DFT results

Task: estimate the r²SCAN result for IrNi₅ (Cmmm).
Answer: average interband ε₂ between 800 and 2500 nm 59

Task: estimate the r²SCAN result for TiAl2Si (I4/mmm).
Answer: average interband ε₂ between 800 and 2500 nm 30

Q: What does r²SCAN give for Cu₂RuTi₃ (P4/mmm)?
A: The average interband ε₂ between 800 and 2500 nm is 31.

Task: estimate the r²SCAN result for CuNi₂Zn₉ (P1̄).
Answer: average interband ε₂ between 800 and 2500 nm 38

Q: What does r²SCAN give for C15 LaMg₂ (Fd3̄m)?
A: The average interband ε₂ between 800 and 2500 nm is 50.

Q: What does r²SCAN give for As₂LaRu₂ (P4/nmm)?
A: The average interband ε₂ between 800 and 2500 nm is 27.

Task: estimate the r2SCAN+rVV10 result for Sb₂SrZn (I4/mmm).
Answer: average interband ε₂ between 800 and 2500 nm 8.4

Task: estimate the r²SCAN result for Ca2NiAl4Ge2 (I4/mmm).
Answer: average interband ε₂ between 800 and 2500 nm 12

Task: estimate the r²SCAN result for La₂Sn₂Sr (P4/mbm).
Answer: average interband ε₂ between 800 and 2500 nm 22

Q: What does r²SCAN give for Co₅HfZr₄ (P4/mmm)?
A: The average interband ε₂ between 800 and 2500 nm is 17.

Q: What does r²SCAN give for BPt₂ (Pnma)?
A: The average interband ε₂ between 800 and 2500 nm is 21.

Q: What does r²SCAN give for RuS₈Ti₄ (C2/m)?
A: The average interband ε₂ between 800 and 2500 nm is 16.

Q: What does r²SCAN give for Pd4In3Al (R3)?
A: The average interband ε₂ between 800 and 2500 nm is 33.

Q: What does r²SCAN give for AuIn₆Sn₂ (P6̄2m)?
A: The average interband ε₂ between 800 and 2500 nm is 85.

Q: What does r2SCAN+rVV10 give for La₃Sb₅Sc (P6₃/mcm)?
A: The average interband ε₂ between 800 and 2500 nm is 12.

Q: What does r²SCAN give for BiNTi₃ (Cmcm)?
A: The average interband ε₂ between 800 and 2500 nm is 41.

Q: What does r²SCAN give for MnV₅W₄ (P4/mmm)?
A: The average interband ε₂ between 800 and 2500 nm is 43.

Q: What does r²SCAN give for ScIr2Ga (P4/mmm)?
A: The average interband ε₂ between 800 and 2500 nm is 25.

Q: What does r²SCAN give for BaCuGa2Si (Imm2)?
A: The average interband ε₂ between 800 and 2500 nm is 26.

Q: What does r²SCAN give for BaGaSn (P63/mmc)?
A: The average interband ε₂ between 800 and 2500 nm is 16.

Task: estimate the r²SCAN result for HoPd2Si (Pnma).
Answer: average interband ε₂ between 800 and 2500 nm 32

Task: estimate the r2SCAN+rVV10 result for BaCu₂Sr (P6₃mc).
Answer: average interband ε₂ between 800 and 2500 nm 33

Q: What does r²SCAN give for La4Rh3 (R-3m)?
A: The average interband ε₂ between 800 and 2500 nm is 34.

Task: estimate the r²SCAN result for Al₂Ni₅Sc (I4/mmm).
Answer: average interband ε₂ between 800 and 2500 nm 35